DFT results

According to r²SCAN, eitelite Na2Mg(CO3)2 has a phonon entropy Sph(50 K) of 10 J/(mol K), a phonon entropy Sph(100 K) of 47 J/(mol K), a phonon entropy Sph(200 K) of 126 J/(mol K), a phonon entropy Sph(298 K) of 191 J/(mol K), a phonon entropy Sph(600 K) of 336 J/(mol K) and a phonon entropy Sph(1000 K) of 460 J/(mol K).
According to r²SCAN, CaAu2F8 in P4/mcc has a heat capacity at 50 K and constant volume of 64 J/(mol K), a heat capacity at 100 K and constant volume of 126 J/(mol K), a heat capacity at 200 K and constant volume of 197 J/(mol K), a heat capacity at 298 K and constant volume of 229 J/(mol K), a heat capacity at 600 K and constant volume of 261 J/(mol K) and a heat capacity at 1000 K and constant volume of 270 J/(mol K).
At the r²SCAN level, B3 N6 Na1 Sr4 in Im-3m shows a phonon entropy Sph(50 K) of 24 J/(mol K), a phonon entropy Sph(100 K) of 88 J/(mol K), a phonon entropy Sph(200 K) of 214 J/(mol K), a phonon entropy Sph(298 K) of 311 J/(mol K), a phonon entropy Sph(600 K) of 511 J/(mol K) and a phonon entropy Sph(1000 K) of 673 J/(mol K).
At the PBEsol+DMFT level, the N3 Ru1 Ta2(10-10) surface in P-62m (4.4 Å thick film) shows a Sommerfeld coefficient γ of 21.450 mJ/(mol K²).
At the r²SCAN level, Al4 Ca1 Pd2 in P42/mnm shows an E_hull of 68 meV/atom, an E_coh per atom of 4.20 eV per atom, a D(EF) of 0.44 per eV per atom, a band-structure Sommerfeld coefficient γ_band of 7.21 mJ/(mol K²) and a density ρ of 4.86 g/cc.
According to r²SCAN, In4 La1 Ru1 in Pmma has an E_hull of 0.0 meV/atom, an E_coh per atom of 3.76 eV per atom, a D(EF) of 0.38 per eV per atom, a band-structure Sommerfeld coefficient γ_band of 5.40 mJ/(mol K²) and a density ρ of 8.21 g/cc.
At the r²SCAN level, Ru1 Sb1 Y1 in Pnma shows an E_hull of 117 meV/atom, an E_coh per atom of 5.14 eV per atom, a D(EF) of 0.37 per eV per atom, a band-structure Sommerfeld coefficient γ_band of 2.61 mJ/(mol K²), a density ρ of 8.17 g/cc and an energy of formation including the spin-orbit interaction of -0.814 eV per atom.
According to r²SCAN, YCoZn in Pnma has an E_hull of 128 meV/atom, an E_coh per atom of 3.61 eV per atom, a D(EF) of 0.67 per eV per atom, a band-structure Sommerfeld coefficient γ_band of 4.74 mJ/(mol K²) and a density ρ of 6.56 g/cc.
At the r²SCAN level, NiSn with Pt on 3 of 10 Ni sites shows a (V_compound − V_elements)/V_elements of -8.74 %, a ΔHf of -0.399 eV/atom and a decomposition energy (compound minus competing phases) of -0.0070 eV/atom.
According to r²SCAN, As1 Cu2 in P4/nmm has an E_hull of 16 meV/atom, an E_coh per atom of 3.54 eV per atom, a D(EF) of 0.32 per eV per atom, a band-structure Sommerfeld coefficient γ_band of 2.28 mJ/(mol K²) and a density ρ of 8.00 g/cc.
According to PBEsol+DMFT, Co2 Cu1 In4 in C2/m has a Sommerfeld coefficient γ of 45.619 mJ/(mol K²).
At the r²SCAN level, La1 Si2 Sr1 in Amm2 shows an E_hull of 34 meV/atom, an E_coh per atom of 4.41 eV per atom, a D(EF) of 0.50 per eV per atom, a band-structure Sommerfeld coefficient γ_band of 4.76 mJ/(mol K²) and a density ρ of 4.41 g/cc.